First-principles data

| crystal | symmetry | method | result |
|---|---|---|---|
| magnesium zinc selenide (Mg2Zn3Se5) | No. 44 | DFT (r2SCAN) | volume of the unit cell (20 atoms) 481.4 Å³ |
| ZrCu intermetallic | No. 129 | DFT-PBEsol | volume of the unit cell 67.49 Å³; number of formula units Z 2 |
| Cs3RbH4Po4 | No. 44 | DFT (r2SCAN) | volume of the unit cell 882.8 Å³; number of atoms in the cell 24 |
| TiFe2Al intermetallic | No. 123 | MACE-MPA-0 (machine-learned potential) | volume of the unit cell 49.19 Å³; number of atoms in the cell 4 |
| gadolinium palladium antimonide (Gd5Pd2Sb) | No. 140 | DFT (r2SCAN) | volume of the unit cell (Z = 4) 846.4 Å³ |
| Mg2Zr intermetallic | No. 129 | DFT (r2SCAN) | volume of the unit cell 135.0 Å³; number of formula units Z 2; volume per atom 22.50 Å³ |
| praseodymium nickel oxide (Pr2NiO4) | No. 138 | PBE+U | volume of the unit cell (Z = 4) 381.9 Å³ |
| caesium silver antimony chloride double perovskite | No. 225 | PET-MAD-S 1.6+D3(BJ) (machine-learned potential) | volume of the unit cell 1206 Å³; number of atoms in the cell 40 |
| InAl2P3 | Pmn21 | DFT-PBEsol | volume of the unit cell (Z = 2) 263.6 Å³ |
| La3AuCu2 intermetallic | No. 123 | DFT (r2SCAN) | volume of the unit cell (6 atoms) 151.1 Å³ |
| PtInGa intermetallic | No. 129 | DFT (r2SCAN) | volume of the unit cell 117.7 Å³; number of atoms in the cell 6 |
| LuNiSn4 intermetallic | No. 63 | DFT-PBEsol | volume of the unit cell (24 atoms) 527.0 Å³ |
| cobalt aluminum silicide (Co5AlSi4) | No. 123 | PET-OMat-S (machine-learned potential) | volume of the unit cell (Z = 1) 109.8 Å³; volume per atom 10.98 Å³ |
| BiPS4 | Cmcm | LAK | volume of the unit cell 654.8 Å³; number of atoms in the cell 24 |
| zinc gallium zirconium nitride (Zn2GaZr2N5) | No. 160 | r²SCAN+rVV10 | volume of the unit cell (hexagonal axes) 360.9 Å³; number of atoms in the cell 30 |
| lithium selenoindate (LiInSe2) | No. 123 | DFT-PBE | volume of the unit cell 88.23 Å³; number of atoms in the cell 4 |